DFT results

DFT-PBEsol gives PbLa2ZrO6 (space group R32) a volume of 17.0 Å³ per atom. r²SCAN+rVV10 gives Fm-3m PaAs(100) on I41/amd BaCu2O2(001) a shortest distance across of 2.13 Å and an interface dipole of 1.63 eV. r²SCAN + spin-orbit coupling predicts that C12H14Br2I4N2Pb (space group P21/c) has a r2SCAN gap with the coupling of 1.82 eV. r²SCAN+rVV10 gives monoclinic Ni<sub>2</sub>NbSe<sub>3</sub> (space group P2<sub>1</sub>/m, No. 11) a mean interband ε2 from 800 to 2500 nm of 11. DFT-r2SCAN gives CrFeIr2 (space group Pmm2) an elastic constant (C11) of 363 GPa, an elastic constant (C12) of 113 GPa, an elastic constant (C13) of 150 GPa, an elastic constant (C22) of 452 GPa, an elastic constant (C23) of 130 GPa and an elastic constant (C33) of 409 GPa. r²SCAN + spin-orbit coupling gives holes in trigonal Zn<sub>2</sub>SrN<sub>2</sub> (space group P-3m1, No. 164) (remark: The undoped crystal's own electrons and holes change the coefficient by 10 μV/K or more up to 10¹⁸ per cm³ at 900 K, and the second set's often at heavier doping and lower temperature too. Those values hang on the gap, and on giving electrons and holes the same relaxation time. r2SCAN usually makes a gap too narrow. HSE06 gives these bands a gap of 1.65 eV) a Seebeck coefficient at 900 K (doping 1e+18 per cm³) of 620 μV/K, a Seebeck coefficient at 900 K (doping 1e+19 per cm³) of 524 μV/K, a Seebeck coefficient at 900 K (doping 1e+20 per cm³) of 330 μV/K and a Seebeck coefficient at 900 K (doping 1e+21 per cm³) of 158 μV/K. HSE06 + spin-orbit coupling predicts that electrons in BaAlF5 (space group P212121) has a Seebeck coefficient at 900 K (doping 1e+18 per cm³) of -545 μV/K, a Seebeck coefficient at 900 K (doping 1e+19 per cm³) of -348 μV/K and a Seebeck coefficient at 900 K (doping 1e+20 per cm³) of -164 μV/K. Boltzmann equation in r²SCAN+U, with Al's mass set to 55.9 gives rhombohedral FeAlB<sub>2</sub>O<sub>6</sub> (space group R-3, No. 148) (temperature: 300, grain: 20, mass of: Al, mass: 55.9) (remark: without scattering by spins) a mean lattice thermal conductivity at 300 K by the Boltzmann equation in r2SCAN+U, with one element's mass changed of 19.52 W/(m K), a lattice thermal conductivity in its best direction at 300 K by the Boltzmann equation in r2SCAN+U, with one element's mass changed of 20.50 W/(m K), a lattice thermal conductivity in its worst direction at 300 K by the Boltzmann equation in r2SCAN+U, with one element's mass changed of 17.56 W/(m K), a ratio of the best direction's lattice thermal conductivity to the worst's at 300 K by the Boltzmann equation in r2SCAN+U, with one element's mass changed of 1.17, a mean lattice thermal conductivity with one isotope of each element at 300 K by the Boltzmann equation in r2SCAN+U, with one element's mass changed of 19.74 W/(m K) and a lattice thermal conductivity along a at 300 K by the Boltzmann equation in r2SCAN+U, with one element's mass changed of 20.50 W/(m K). r²SCAN+rVV10 gives trigonal Rb<sub>2</sub>O<sub>2</sub>Br<sub>2</sub> (space group P-3m1, No. 164) a field gradient Vzz (Rb) of -1.22 ×10²¹ V/m², a field gradient's asymmetry (Rb) of 0.02, a quadrupole coupling size (Rb) of 3.95 MHz, a highest NQR line (Rb) of 1.97 MHz, a field gradient Vzz (Br) of 0.34 ×10²¹ V/m² and a field gradient's asymmetry (Br) of 0.08. DFT-r2SCAN predicts that tetragonal In<sub>2</sub>Ra<sub>3</sub>O<sub>5</sub>Cl<sub>2</sub> (space group I4/mmm, No. 139) has a rms displacement along one axis at 0 K (Ra) of 0.034 Å, a rms displacement along one axis at 0 K (In) of 0.033 Å, a rms displacement along one axis at 0 K (O) of 0.065 Å and a rms displacement along one axis at 0 K (Cl) of 0.059 Å. r²SCAN+U predicts that monoclinic Cu<sub>2</sub>SbF<sub>8</sub> (space group C2/m, No. 12) has an electrons per atom (filled shells, Cu 3d) of 9.5, a band centre from the Fermi level (filled shells, Cu 3d) of -2.92 eV, an electrons per atom (filled shells, Sb 5s) of 0.6, a band centre from the Fermi level (filled shells, Sb 5s) of -11.74 eV, an electrons per atom (filled shells, Sb 5p) of 0.8 and a band centre from the Fermi level (filled shells, Sb 5p) of -8.52 eV. r²SCAN+rVV10 gives trigonal K<sub>2</sub>O<sub>2</sub>Cl<sub>2</sub> (space group P-3m1, No. 164) an effective density of valence states at 300 K of 2.7e+20 per cm³, a distance to the next valence band of its spin of 0.06 eV and a distance to the valence top of the other spin of 0.08 eV. r²SCAN+U shifted to the HSE06 gap gives triclinic WCrMnO<sub>6</sub> (space group P-1, No. 2) a theoretical onset above band gap of 0.17 eV, an onset of direct absorption at 10 per μm of 2.57 eV, a direct absorption at 589 nm of 0.00 per μm and an efficiency of an ideal solar cell 0.5 μm thick by direct absorption of 13.5 %. DFT-r2SCAN predicts that MgGaSb (space group Pnma) has an interband ε2 (0.5 eV) of 8.5, an interband ε2 (0.75 eV) of 5.4, an interband ε2 (1 eV) of 7.7, an interband ε2 (1.25 eV) of 14, an interband ε2 (1.5 eV) of 30 and an interband ε2 (2 eV) of 51. DFT-r2SCAN predicts that monoclinic Zn<sub>6</sub>Au<sub>2</sub>Mg (space group C2/m, No. 12) has a shear modulus of 23.2 GPa, a Young's modulus of 64.0 GPa, a Poisson ratio of 0.38, a density of 9.36 g/cm³, a hydrostatic bulk modulus of 81.8 GPa and a universal anisotropy index of 3.2. r²SCAN+U gives triclinic Mn<sub>3</sub>Cr<sub>2</sub>VP<sub>6</sub>O<sub>24</sub> (space group P1, No. 1) an effective density of valence states at 300 K of 6e+20 per cm³, a distance to the next valence band of its spin of 0.06 eV and a distance to the valence top of the other spin of 0.76 eV. DFT-r2SCAN gives orthorhombic CrBi<sub>2</sub>O<sub>6</sub> (space group Aea2, No. 41) a rms displacement along one axis at 0 K (Bi) of 0.035 Å, a rms displacement along one axis at 0 K (Cr) of 0.043 Å and a rms displacement along one axis at 0 K (O) of 0.067 Å. DFT (LDA) predicts that a neutral missing Ti atom in triclinic Ti<sub>2</sub>Zr<sub>2</sub>Se<sub>5</sub>Te<sub>3</sub> (space group P1, No. 1) (36-atom cell) has a density of states within about 0.4 eV of the Fermi level of 0.377 states/eV per atom. r²SCAN+U predicts that rhombohedral Cr<sub>3</sub>FeMn<sub>2</sub>O<sub>8</sub> (space group R-3m, No. 166) (at 300 K) has a frequency below which heat is carried (50%) of 76 cm-1 and a frequency below which heat is carried (90%) of 212 cm-1. r²SCAN + spin-orbit coupling gives electrons in SrIn2 (space group P63/mmc) (remark: The undoped crystal's own electrons and holes change the coefficient by 10 μV/K or more up to 10²⁰ per cm³ at 300 K, up to 10²¹ at 600 K and up to 10²¹ at 900 K, and the second set's often at heavier doping and lower temperature too. Those values hang on the overlap, and on giving electrons and holes the same relaxation time. r2SCAN can close a real gap. HSE06 gives these bands no gap) a Seebeck coefficient at 900 K (doping 1e+18 per cm³) of -58 μV/K, a Seebeck coefficient at 900 K (doping 1e+19 per cm³) of -59 μV/K, a Seebeck coefficient at 900 K (doping 1e+20 per cm³) of -67 μV/K and a Seebeck coefficient at 900 K (doping 1e+21 per cm³) of -78 μV/K. PET-MAD-S 1.6 (machine-learned potential) predicts that orthorhombic Zn<sub>3</sub>CdS<sub>3</sub>Se (space group Amm2, No. 38) has a bulk modulus of 66 GPa. HISS gives VCoSi (space group P-62m) a theoretical band gap of 0.00 eV. DFT-r2SCAN predicts that triclinic AlPt<sub>6</sub>Ni<sub>8</sub> (space group P-1, No. 2) has a mean Bader charge (Ni) of 0.25 e, a mean Bader charge (Pt) of -0.69 e and a mean Bader charge (Al) of 2.16 e. DFT-r2SCAN gives cubic Cu<sub>6</sub>TlO<sub>8</sub>I (space group Fm-3m, No. 225) a field gradient Vzz (O) of -7.77 ×10²¹ V/m², a field gradient's asymmetry (O) of 0.00, a quadrupole coupling size (O) of 4.81 MHz and a highest NQR line (O) of 1.44 MHz. r²SCAN+U predicts that tetragonal Mo<sub>2</sub>LaCaO<sub>8</sub> (space group I-4, No. 82) has an electron density of states mass of 3.7 m_e, an effective density of conduction states at 300 K of 1.8e+20 per cm³, a distance to the next conduction band of its spin of 0.03 eV, a hole density of states mass of 22 m_e, an effective density of valence states at 300 K of 2.6e+21 per cm³ and a distance to the next valence band of its spin of 2.60 eV. MACE-MPA-0 (machine-learned potential) gives Co6Mn5Fe (space group C2/m) (remark: without LO-TO splitting) a highest zone-center phonon frequency of 204 cm⁻¹. r²SCAN+rVV10 gives amorphous 69SnO<sub>2</sub>–31ZnO (mol%) (remark: a learned potential made the glass; this method failed its lab check; its conductivities tend to be low) a Allen-Feldman thermal conductivity at 300 K of 0.803 W/(m K) and a thermal diffusivity at 300 K of 0.321 mm²/s. DFT-r2SCAN gives a (001)-oriented surface of orthorhombic Pd<sub>3</sub>Ti<sub>2</sub> (space group Cmcm, No. 63) (terminated by Pd3Ti2 over Pd3Ti2) a tensile surface stress averaged over directions of 1.8 N/m. DFT-r2SCAN gives LaZnGa3 (space group I4mm) a volume of 19.8 Å³ per atom. DFT-r2SCAN predicts that hexagonal In<sub>2</sub>TeSe (space group P-6m2, No. 187) has a density of 5.33 g/cm³, an energy above competing phases of 20 meV/atom and a cohesive energy of 2.96 eV/atom. DFT-r2SCAN gives hexagonal YCa<sub>3</sub>B<sub>8</sub>O<sub>15</sub>N (space group P6<sub>3</sub>, No. 173) a density of 3.64 g/cm³, an energy above competing phases of 120 meV/atom and a cohesive energy of 6.61 eV/atom. DFT-HSE06 predicts that Ag3Zn6Ga2BO12 (space group I222) (+2.25% biaxial strain in the (010) plane, other dimensions held) has a theoretical band gap of 1.60 eV.